First-principles data

We ran r2SCAN meta-GGA on Sr10MgRu4O20 (I4/m) and found that its shortest Ru–O bond length is 1.87 Å, its shortest Mg–O bond length is 2.00 Å and its shortest Sr–O bond length is 2.39 Å.
When monoclinic SrCaAl (No. 12) is calculated with r2SCAN meta-GGA, the distance between nearest aluminum atoms is 2.70 Å, the shortest Ca–Al bond length is 3.20 Å and the shortest Sr–Al bond length is 3.42 Å.
We ran r2SCAN meta-GGA on orthorhombic SiTeI2 (No. 33) and found that its formation energy from the elements is -0.31 eV atom⁻¹.
We ran r2SCAN with HSE06 band edges on C at the P position (CP) in orthorhombic ZnSnP14 (No. 62) (Wyckoff 8d, x = 0.02, y = 0.58, z = 0.85) and found that its charge-state transition level (0/1−) referenced to the VBM is 0.45 eV and its charge-state transition level (0/1−) under the CBM is 1.44 eV.
When rhombohedral Sc2Ni15Cu2 (No. 166) is calculated with r2SCAN meta-GGA, the Sc 3d electron count per atom (filled states) is 1.8, the normalized first moment of the occupied Sc 3d projected density of states about E_F is -2.54 eV, the Ni 3d electron count per atom (filled states) is 8.8, the normalized first moment of the occupied Ni 3d projected density of states about E_F is -2.10 eV, the Cu 3d electron count per atom (filled states) is 9.8 and the normalized first moment of the occupied Cu 3d projected density of states about E_F is -2.98 eV.
We ran r2SCAN + SOC on mobile electrons in monoclinic Ba2SrWO6 (No. 12) and found that its maximum power factor per unit relaxation time (PF/τ) at 300 K is 12 ×10¹⁰ W/(m K² s), its maximum power factor per unit relaxation time (PF/τ) at 600 K is 33 ×10¹⁰ W/(m K² s) and its maximum power factor per unit relaxation time (PF/τ) at 900 K is 45 ×10¹⁰ W/(m K² s).
When orthorhombic SrSbO2Br (No. 63) is calculated with r2SCAN meta-GGA, the Br 4p electron count per atom (filled states) is 5.7 and the occupied Br 4p band center relative to the valence band maximum is -2.39 eV.
When tetragonal LaMg8Zn4 (No. 139) is calculated with r2SCAN meta-GGA, the DOS at E_F is 0.30 per eV per atom.
We ran HSE06 hybrid DFT on Sr7EuIr2O12 (R32) and found that its computed energy gap for one spin direction is 1.70 eV.
We ran r2SCAN+rVV10 on orthorhombic La4SbTe3 (No. 65) and found that its absorptive part of the interband relative permittivity at 3 eV is 5.4 and its absorptive part of the interband relative permittivity at 5 eV is 9.4.
We ran r2SCAN meta-GGA on trigonal BaTa3Zn5 (No. 164) (remark: the magnetic order is undecided) and found that its maximum local moment m_max is 0.18 μ_B, its saturation magnetization is 0.01 T and its abs(P(E_F)) is 3 %.
When monoclinic BeZn3SSe3 (No. 8) is calculated with GGA-PBEsol, the mean atomic volume is 20.2 A^3/atom.